Simulation summary

triclinic NaEu(C2O4)(SO3)·3H2O (P-1)
functional: r2SCAN+rVV10
Na-site V_zz: -0.89 ×10²¹ V/m²
Na-site field-gradient asymmetry parameter: 0.85
Na quadrupolar coupling magnitude: 2.24 MHz
highest zero-field quadrupole resonance frequency of the Na nuclei: 1.25 MHz
S-site V_zz: -20.4 ×10²¹ V/m²
S-site field-gradient asymmetry parameter: 0.08

tetragonal IrMn2RuSi2Ti2 (P-4m2)
functional: r2SCAN
minimum manganese–silicon bond distance d_min: 2.53 Å
minimum titanium–manganese bond distance d_min: 2.53 Å
minimum titanium–ruthenium bond distance d_min: 2.53 Å
minimum iridium–silicon bond distance d_min: 2.56 Å

orthorhombic PdSSn (Pca2_1)
functional: r2SCAN
single-axis rms displacement u_rms (Pd, 298 K): 0.071 Å
single-axis rms displacement u_rms (Sn, 298 K): 0.078 Å
single-axis rms displacement u_rms (S, 298 K): 0.078 Å

hexagonal AlFeS7Y3 (P6_3)
functional: r2SCAN and HSE06
largest thickness-shear coupling k²: 2.8 %
maximum effective transverse piezoelectric coefficient e_31,f: 0.43 C m⁻²
highest figure of merit for piezoelectric energy harvesting: 1.4 GPa

orthorhombic BNZr4 (Cmmm), spin-orbit: if heavy
functional: phonons alone in r2SCAN, at 300 K
phonon-limited electrical resistivity at 300 K (r2SCAN, including any spin-orbit correction): 41.49 μΩ-cm
electron MFP at 300 K (r²SCAN, incl. SOC correction if any): 3.9 nm

Pnma Rb2ZnCl4(011) on Aea2 Si2CN4(100), fit 2
functional: r2SCAN+rVV10 with HSE06 band edges
valence band discontinuity ΔE_v (positive if higher in Rb2ZnCl4): -1.53 eV
conduction band discontinuity ΔE_c (positive if higher in Rb2ZnCl4): -1.33 eV

Fm-3m BaTe(100) on I4/mmm SrO2(001)
functional: r2SCAN+rVV10 with HSE06 band edges
valence band discontinuity ΔE_v (positive if higher in BaTe): 1.95 eV
conduction band discontinuity ΔE_c (positive if higher in BaTe): -0.708 eV

hexagonal FeSb2Sc6 (P-62m)
functional: r2SCAN
mean interband contribution to Im ε between 800 and 2500 nm: 29.1
⟨σ_abs⟩/V over the 700–1350 nm band for a small sphere in H₂O: 6.3 μm² per μm³
⟨σ_abs⟩/V over the 400–700 nm band for a small sphere in H₂O: 16.7 μm² per μm³